{"formula": "ScAlO3 perovskite", "sg": "Pnma", "xc": "r2SCAN0", "conventional cell volume (Z = 4) [Å³]": 182.4}